YCsS2O8 in P-3m1, No. 164 by PBEsol -> isotropic shear modulus μ (Hill approximation) 6.68 GPa, modulus of elasticity (Hill average) 18.42 GPa, elastic tensor component C11 65.69 GPa, elastic tensor component C12 35.06 GPa, elastic tensor component C13 11.25 GPa
ZnNaAs in P4/nmm, No. 129 by RS-DDH -> computed energy gap 1.0 eV
AuPd2Mn2 in C2/m, No. 12 by r2SCAN -> DOS at EF with SOC 0.31 per eV per atom
calcium chromate in Cmcm, No. 63 by r2SCAN -> energy above hull (E_hull) 41 meV atom⁻¹, E_coh 5.31 eV per atom, ρ 2.84 g/cc; vs experiment: CaCrO4 (chromatite, I41/amd): density = 3.142 g/cm³ (from unit cell)
Ba2LaAl2As4 in C2/m by r²SCAN+rVV10 -> density of states at the Fermi level 0.42 per eV per atom
Fe3YGe2 in C2/m, No. 12 by r2SCAN -> 4d-projected local density of states at the Fermi level per eV per yttrium atom 0.43, 3d-projected local density of states at the Fermi level per eV per iron atom 0.37, 4s-projected local density of states at the Fermi level per eV per germanium atom 0.018, 4p-projected local density of states at the Fermi level per eV per germanium atom 0.21
La2SbO2 in I4/mmm, No. 139 by r2SCAN -> hyperbolic spectral bandwidth Δ(ħω) 1.65 eV, mean ε2 over 800–2500 nm (interband only, no Drude term) 0.10
NiRhSi in Pnma by r2SCAN -> Si-site Vzz 1.19 ×10²¹ V/m², ηQ(Si) 0.24
HgBe4Te2Se2 in P3m1, temperature: 300 by r2SCAN -> max. principal κL (300 K, BTE, r2SCAN) 14.60 W/(m·K), isotope-pure κph at T = 300 K, averaged over directions (BTE, r2SCAN) 12.30 W/(m·K), Γ_4ph/Γ_total of heat-carrying phonons at 300 K (r2SCAN, BTE) 11.9 %, r2SCAN BTE mean free path Λ50 at 50% thermal conductivity accumulation at 300 K 41.8 nm, r2SCAN-BTE κl ∥ a at 300 K 14.60 W/(m·K), lattice contribution to the thermal conductivity along b at 300 K (Boltzmann transport, r2SCAN meta-GGA) 14.60 W/(m·K)
AlGa3Sr3 (001) surface in C2/m, No. 12, SrGa-terminated, with SrGa and Sr beneath by r2SCAN -> work function 2.8 eV
α-tin monosulfide, Sn-site Ir (IrSn), sublattice concentration 1/16 by r²SCAN+rVV10 -> energy of substitution 2.5 eV
AgInxGa1−xTe2 (x = 0.35) in I-42d, No. 122, statistically disordered mixed crystal by HSE06 -> computed band gap with SOC 0.95 eV, computed bandgap bowing coefficient b 0.10 eV
Al4RhNi2 in I4/mmm, No. 139 by PBEsol+DMFT -> largest screened d-shell local moment in the paramagnetic phase 0.195 μ_B, maximum short-time (τ = 0) d-shell moment 1.222 μ_B, mass enhancement factor 1.288
GaNi5Te2 in I4/mmm, No. 139 by r²SCAN+rVV10 -> CIELAB lightness L* 83, CIELAB a* 0.00, b* coordinate in CIELAB colour space 3, CIELAB chroma 3
ordered RuBr1.5Cl1.5 in Pm, No. 6 by r²SCAN+rVV10 -> volume 24 Å³/atom
NpTl2NaCl6 in C2/m, No. 12 by HSE06 -> computed minimum direct band gap 3.06 eV
ScAsS in Pnma by r²SCAN shifted to the HSE06 gap -> computed onset–gap separation (E_onset − E_gap) 0.66 eV, direct-transition absorption onset at α = 10 × 10⁴ cm⁻¹ 1.67 eV, direct optical absorption coefficient α at λ = 589 nm 24 per μm, ideal solar cell efficiency for a 0.5 μm thick absorber with direct absorption only 9.2 %
AuAgSr2O4 in C2/m, No. 12 by HSE06 -> minimum first-shell distance around Sr 2.546 Å, distance from strontium to the furthest atom in its first coordination sphere 2.593 Å
SnIn2SrBr6 in R3, No. 146 by r²SCAN+rVV10 -> Br 4p orbital occupancy per atom 5.5, occupied Br 4p band centre relative to the VBM -2.30 eV
Li3Cl2At in Imm2, No. 44 by r²SCAN+D3(BJ) (remark: doubtful: it includes the strain energy of another functional's geometry) -> heat of formation -1.8 eV per atom
Ti2CuZn in Fm-3m by r2SCAN -> volume 15 Å³/atom
GaNiGe (100) surface in F-43m, No. 216, terminated by half a layer of Ni, with GaGe beneath by r2SCAN -> specific surface energy 1.5 J/m²
AuPt9Rh2 in P4/mmm, No. 123 by r2SCAN -> mean atoms-in-molecules (AIM) charge on Rh 0.33 e, mean atoms-in-molecules (AIM) charge on Pt -0.08 e, mean atoms-in-molecules (AIM) charge on Au 0.03 e
Zn3Sr2Ba2F14 in P3, No. 143 by LDA (remark: doubtful: it includes the strain energy of another functional's geometry) -> mixing energy relative to Sr4Zn3F14 and Ba4Zn3F14 in the P-62m structure 2.889 meV atom⁻¹